DFT results

Q: What does r²SCAN give for tetragonal NbV2In (P4/mmm)?
A: The Nb–V nearest-neighbor distance is 2.72 angstrom and the V–In nearest-neighbor distance is 2.92 angstrom.

Task: estimate the r²SCAN result for orthorhombic SrAg2GaGe (Imm2).
Answer: Ag–Ge nearest-neighbor distance 2.60 angstrom, Ga–Ge nearest-neighbor distance 2.63 angstrom and Sr–Ag nearest-neighbor distance 3.36 angstrom

Q: What does r²SCAN give for tetragonal BaMg2ZnIn (I4mm)?
A: The Zn–In nearest-neighbor distance is 2.72 angstrom, the Mg–Zn nearest-neighbor distance is 2.86 angstrom and the Ba–In nearest-neighbor distance is 3.68 angstrom.

Task: estimate the r2SCAN+rVV10 result for monoclinic K2NpS3 (C2/m).
Answer: Np–S nearest-neighbor distance 2.72 angstrom and K–S nearest-neighbor distance 3.02 angstrom

Q: What does r²SCAN give for orthorhombic Ca2NpTaN5 (Cmc21)?
A: The Ta–N nearest-neighbor distance is 1.87 angstrom, the Np–N nearest-neighbor distance is 2.15 angstrom and the Ca–N nearest-neighbor distance is 2.43 angstrom.

Q: What does r²SCAN give for cubic ZrCuAgZn (F-43m)?
A: The Cu–Zn nearest-neighbor distance is 2.76 angstrom, the Zr–Ag nearest-neighbor distance is 2.76 angstrom and the Zr–Cu nearest-neighbor distance is 2.76 angstrom.

Task: estimate the r2SCAN+U result for hexagonal Na5V3F12 (P-62m).
Answer: V–F nearest-neighbor distance 2.00 angstrom and Na–F nearest-neighbor distance 2.26 angstrom

Q: What does r²SCAN give for tetragonal Mn2Co2Ni2InAl (P-4m2)?
A: The Mn–Co nearest-neighbor distance is 2.49 angstrom, the Mn–Ni nearest-neighbor distance is 2.49 angstrom, the Ni–Al nearest-neighbor distance is 2.49 angstrom and the Co–In nearest-neighbor distance is 2.60 angstrom.

Q: What does r2SCAN+rVV10 give for tetragonal GdTeCl (P4/nmm)?
A: The Gd–Cl nearest-neighbor distance is 2.91 angstrom and the Gd–Te nearest-neighbor distance is 3.19 angstrom.

Q: What does r²SCAN give for orthorhombic Eu(SeO3)Cl (Pnma)?
A: The Se–O nearest-neighbor distance is 1.68 angstrom, the Eu–O nearest-neighbor distance is 2.25 angstrom and the Eu–Cl nearest-neighbor distance is 2.76 angstrom.

Q: What does r2SCAN+rVV10 give for monoclinic C17H12N2O3 (Cc)?
A: The H–N nearest-neighbor distance is 1.02 angstrom, the H–O nearest-neighbor distance is 1.02 angstrom, the C–H nearest-neighbor distance is 1.08 angstrom, the C–O nearest-neighbor distance is 1.22 angstrom, the C–N nearest-neighbor distance is 1.33 angstrom and the first-neighbor distance r(C–C) is 1.37 angstrom.

Task: estimate the r2SCAN+rVV10 result for monoclinic KCmGeS4 (P21).
Answer: Ge–S nearest-neighbor distance 2.18 angstrom, d_NN(Cm–S) 2.83 angstrom and K–S nearest-neighbor distance 3.18 angstrom

Q: What does r²SCAN give for rhombohedral PmAg2PuO6 (R-3)?
A: The Pu–O nearest-neighbor distance is 2.01 angstrom, the Ag–O nearest-neighbor distance is 2.28 angstrom and the Pm–O nearest-neighbor distance is 2.34 angstrom.

Q: What does r2SCAN+rVV10 give for orthorhombic AgPb2US5 (Cmc21)?
A: The Ag–S nearest-neighbor distance is 2.46 angstrom, the U–S nearest-neighbor distance is 2.59 angstrom and the Pb–S nearest-neighbor distance is 2.77 angstrom.

Q: What does r²SCAN give for trigonal TaNb3Ga2C2 (P3m1)?
A: The Ta–C nearest-neighbor distance is 2.17 angstrom, the Nb–C nearest-neighbor distance is 2.18 angstrom, the Nb–Ga nearest-neighbor distance is 2.82 angstrom and the Ta–Ga nearest-neighbor distance is 2.82 angstrom.

Q: What does r2SCAN+rVV10 give for C9H20N4 (Cmc21)?
A: The H–N nearest-neighbor distance is 1.04 angstrom, the C–H nearest-neighbor distance is 1.09 angstrom, the first-neighbor distance r(N–N) is 1.18 angstrom and the C–N nearest-neighbor distance is 1.52 angstrom.